[r²SCAN] BiFr3F8 (P63mc): heat of formation = -2.6 eV atom⁻¹
[DFT-LDA] B2 RuTi (Pm-3m): density of states N(E) averaged over approximately EF ± 0.2 eV = 0.262 states/eV per atom, ⟨vF⟩ = 7.485 10⁵ m/s
[r2SCAN+rVV10] Pm-3m TaIr3(100) on I4mm BaSrTi2O6(110) [perovskite (100)] (remark: this method failed a lab check: work of separation): W_sep = 3.71 J/m²
[r²SCAN] Ta3C2 (11-20) (R-3m), slab thickness = 9.4 Å: theoretical band gap = 0.0 eV
[r²SCAN] GdAu2 (I4/mmm): heat of formation = -0.9 eV atom⁻¹
[revTPSS] Al7Co8Mg (Pm-3m): heat of formation = -0.5 eV atom⁻¹
[r²SCAN] CuInGeS4 (I-4), on the lattice of CuInSiS4: lowest Γ-point phonon frequency excluding acoustic modes (imaginary reported as negative) = 85.24 1/cm, one-third of the trace of the high-frequency dielectric tensor = 6.702, direction-averaged n(0) = 2.589
[r²SCAN] Y4IrPd3 (Pmm2): average volume per atom = 22 A^3/atom